DFT results

crystal, symmetry, system, method, DOS within ~0.4 eV of EF [states/eV per atom]
NiAs-type titanium(II) sulfide, -, "substitutional vanadium on the Ti site, 1-in-18 replacement", DFT (r2SCAN), 0.625
monoclinic PdAu2Al6 intermetallic, #12, -, HISS, 0.272
rhombohedral In3Bi3S8 (indium bismuth sulfide), #166, "Pb_In defect (6-fold site), 1-in-6 replacement", WC, 0.196
orthorhombic Ca5SbP2, #69, -, SCAN+rVV10, 0.271